Calculated properties

With r2SCAN+U, we obtain for Bi2InCrO6 (P21/c) a mean atomic spin moment of chromium including its induced spin density of 3 μ_B.

With r2SCAN, we obtain for AlNd₂O₃N (I4mm) (remark: signs depend on the cell's orientation) an electronic contribution to the electro-optic coefficient r51 of -1.23 pm/V, an electronic contribution to the electro-optic coefficient r33 of 0.75 pm/V and an electronic contribution to the electro-optic coefficient r13 of -1.20 pm/V.

With r2SCAN, we obtain for Fe₄VZr₅ (P4/mmm) a ρλ product along the least favorable axis of 46.3 ×10⁻¹⁶ Ω m² and a spin polarization of the current of 8 %.

Calculations on PdY₆Br₁₀ (P1̄) with HSE06 + spin-orbit coupling yield a S_undoped(600 K) of -295 uV/K and a S_undoped(900 K) of -277 uV/K.

Calculations on AgNi2TeO6 (P1) (at 600 K) with r2SCAN+U yield a median free path ℓ of the phonons that carry heat of 19 nm, a median velocity of the phonons responsible for heat conduction of 2.9 km s⁻¹ and a median lifetime of heat-carrying phonons of 5.3 ps.

With r2SCAN+rVV10, we obtain for ZrAg₂Cs₂Te₄ (C222) a stiffness matrix element C44 of 14.0 GPa, a stiffness matrix element C55 of 11.3 GPa and a stiffness matrix element C66 of 14.0 GPa.

With r2SCAN+rVV10, we obtain for Cu2HgGeTe2Se2 (C2) a Ge 4p orbital occupancy per atom of 2.3, a Te 5s orbital occupancy per atom of 1.8, an occupied Te 5s band center relative to the Fermi level of -11.89 eV, a Te 5p orbital occupancy per atom of 4.5, an occupied Te 5p band center relative to the Fermi level of -3.35 eV and a Se 4p orbital occupancy per atom of 4.7.

Calculations on CsMgN₂H₃ (Pnma) with r2SCAN + spin-orbit coupling yield a spin-splitting energy ΔE (VB) of 0.00 meV, a spin-splitting parameter α of the valence band of 0.00 eV Å, a SOC-induced conduction-band spin splitting of 0.00 meV and a k-linear conduction-band spin-splitting coefficient of 0.00 eV Å.